Simulation summary

We ran BEEF-vdW on Zr2Fe3Ni in R-3m, no. 166 (remark: not the ground state) and found that its net magnetic moment is 3.96 μB/formula unit.
We ran HSE06 on CuZnGeO4 in P4_122, no. 91 and found that its net moment per formula unit is 0.00 μB.
We ran vdW-DF2 on RhCo in P63/mmc (remark: other calculations of this phase find no net moment) and found that its total spin moment is 2.32 μB/formula unit.
We ran r2SCAN+rVV10 on Ag2Be2SnS5 in C2, no. 5 and found that its net magnetic moment is 0.00 μB per formula unit.
We ran GAM on Zr5Sc3Fe2Co6 in C2, no. 5 (remark: another spin order may be lower) and found that its total spin moment is 4.44 μB per formula unit.
When Ca2FeSbO6 in I4/m, no. 87 is calculated with r2SCAN+U, the total magnetic moment per formula unit is 0.00 μB.
We ran PBEsol on Ti2Au3 in P4/nmm, no. 129 and found that its magnetic moment is 0.29 μB per formula unit.
We ran HSEsol on Zn16PbGe15Sb31I in P1 and found that its total magnetic moment is 0.00 μB per formula unit.
We ran r²SCAN on Sc6Sb3N5 in P-3m1, no. 164 and found that its total magnetic moment is 0.00 μB/formula unit.
We ran r²SCAN on iodine pentoxide (I2O5) in Pc, no. 7 and found that its total spin moment per formula unit is 0.00 μB.
When Y4Te5 in I4/m, no. 87 is calculated with r²SCAN, the magnetic moment is 0.00 μB/formula unit.
When La2Ru3Os in R-3m is calculated with r²SCAN, the total magnetic moment is 0.00 μB/formula unit.
We ran r²SCAN on KCuFeS2 in I-4m2, no. 119 and found that its total spin moment is 0.00 μB/formula unit.
When Rb3ThNp3Se8 in C2/m, no. 12 is calculated with r2SCAN+rVV10, the total spin moment per formula unit is 12.0 μB.
When vanadium(III) chloride (VCl3) in R-3c, no. 167 is calculated with PBEsol+SOC, the magnetic moment per formula unit is 2.00 μB.
When Zn2Ti3O8 in P4_332, no. 212 is calculated with r2SCAN+U, the total spin moment per formula unit is 0.00 μB.
We ran PBE+U on SrV3O7 in Pmmn, no. 59 (remark: other calculations of this phase find no net moment) and found that its net moment is 3.00 μB per formula unit.
When TiCo4Ga3 in R-3m, no. 166 is calculated with r²SCAN, the total magnetic moment is 0.00 μB/formula unit.
When Ba9Zn8C48 in P-6m2, no. 187 is calculated with r2SCAN+rVV10, the total magnetic moment is 0.00 μB per formula unit.
When NiPtCl6 in R-3, no. 148 is calculated with PBEsol (remark: other calculations of this phase find no net moment), the magnetic moment is 2.0 μB/formula unit.
When MnRuRhSi in F-43m, no. 216 is calculated with v2-sregTM (remark: other calculations of this phase find no net moment), the net moment is 4.01 μB/formula unit.
When monoclinic perovskite bismuth manganite in C2/c, no. 15 is calculated with vdW-DF2, the net magnetic moment is 4.0 μB per formula unit.
We ran r²SCAN on YPt2Au in P4/mmm and found that its net magnetic moment per formula unit is 0.00 μB.
When GaTi4N3 in P6_3/mmc, no. 194 is calculated with r²SCAN, the magnetic moment is 0.00 μB per formula unit.
When V14MoAl in Cmmm, no. 65 is calculated with r²SCAN, the total magnetic moment per formula unit is 0.00 μB.
When dimanganese phosphide (Mn2P) in P4/nmm, no. 129 is calculated with r2SCAN+rVV10, the magnetic moment is 0.00 μB/formula unit.
We ran r²SCAN on CsSc2Te4 in P2/m, no. 10 and found that its total spin moment is 0.00 μB per formula unit.
We ran r2SCAN+U+rVV10 on Co11O9(TeO3)2 in P-1, no. 2 and found that its magnetic moment is 0.00 μB/formula unit.
When YAgTe2 in P3m1, no. 156 is calculated with r2SCAN+rVV10, the total magnetic moment is 0.00 μB/formula unit.
We ran r²SCAN on CaY2S3 in P6_3/mmc, no. 194 and found that its net magnetic moment is 0.00 μB per formula unit.
We ran r2SCAN+U on Fe3(O2)4(PO4)2 in C2/m and found that its magnetic moment per formula unit is 0.00 μB.
When Mn5PtCo6 in Cmmm is calculated with mBEEF (remark: another spin order may be lower), the total magnetic moment is 27.34 μB/formula unit.